Task: estimate the r2SCAN result for K2CdGeO4 (I-42m, #121).
Answer: unit cell volume (Z = 2) 273.0 Å³ and volume per atom 17.06 Å³

Q: What does r2SCAN+U give for CaFePoO6 (P-31c)?
A: The unit cell volume (18 atoms) is 240.7 Å³.

Q: What does PBEsol give for MoGeSi (I4mm, #107)?
A: The unit cell volume (Z = 2) is 84.36 Å³ and the volume per atom is 14.06 Å³.

Task: estimate the PET-OMat-S (machine-learned potential) result for In2ScPd3 (P4/mmm, #123).
Answer: unit cell volume (Z = 1) 108.9 Å³ and volume per atom 18.15 Å³

Q: What does r2SCAN give for LiRh3 (Imm2)?
A: The unit cell volume (8 atoms) is 105.8 Å³ and the volume per atom is 13.23 Å³.

Task: estimate the HSE06+D3 result for MgCd3At8 (I-42m, #121).
Answer: unit cell volume (24 atoms) 1084 Å³

Q: What does LDA give for Ta3InB (Pm-3m, #221)?
A: The unit cell volume is 81.27 Å³, the number of formula units Z is 1 and the volume per atom is 16.25 Å³.

Q: What does EAM (force field) give for Au3Ag (I4/mmm)?
A: The unit cell volume is 134.4 Å³ and the number of atoms in the cell is 8.